{"compound": "tetragonal Ca₅Pt₃", "space_group": "I4/mcm, #140", "method": "r²SCAN", "number of electrons outside the atoms per formula unit": 0.04}
{"compound": "monoclinic Mg₈SiSn₂", "space_group": "C2/m, #12", "method": "r²SCAN", "number of electrons outside the atoms per formula unit": 0.28}
{"compound": "Y12Ni6Ga", "space_group": "Im-3", "method": "r²SCAN", "number of electrons outside the atoms per formula unit": 1.37}
{"compound": "trigonal N₃₄Sc₃₉", "space_group": "P3̄m1, #164", "method": "r²SCAN", "number of electrons outside the atoms per formula unit": 3.41}
{"compound": "monoclinic Co₂NiZr₈", "space_group": "C2/m, #12", "method": "r²SCAN", "number of electrons outside the atoms per formula unit": 0.09}
{"compound": "hexagonal MgSb₃Zr₅", "space_group": "P6₃/mcm, #193", "method": "r²SCAN", "number of electrons outside the atoms per formula unit": 0.39}